Computed values

Compound  Space group  Functional  Remark  Result
Zn4TeSe3  #160  HSE06 + SOC  -  undoped thermopower at 900 K with ∇T along a -203 uV/K; Seebeck coefficient along c at zero doping and T = 900 K -810 uV/K
Ag2CdGeTe2Se2  #42  r2SCAN + SOC  The undoped crystal's own electrons and holes change the coefficient by 10 μV/K or more up to 10¹⁹ per cm³ at 300 K, up to 10²⁰ at 600 K and up to 10²⁰ at 900 K, and the second set's often at heavier doping and lower temperature too. Those values, of which some even have their sign reversed, hang on the gap, and on giving electrons and holes the same relaxation time. r2SCAN usually makes a gap too narrow. HSE06 gives these bands a gap of 0.41 eV  Seebeck coefficient along c at zero doping and T = 300 K -87 uV/K; Seebeck coefficient along c at zero doping and T = 600 K -104 uV/K; Seebeck coefficient along c at zero doping and T = 900 K -116 uV/K
Na2PtC2  P-3m1  HSE06 + SOC  -  S_undoped(300 K) -522 uV/K; S_undoped(600 K) -234 uV/K; S_undoped(900 K) -148 uV/K
Pb2Ti3O8  #12  r2SCAN + SOC  -  S (undoped, highest-σ direction, 900 K) 1008 uV/K; S (undoped, second-best conducting axis, 900 K) -93 uV/K; Seebeck coefficient α without doping (third most conductive axis, T = 900 K) 492 uV/K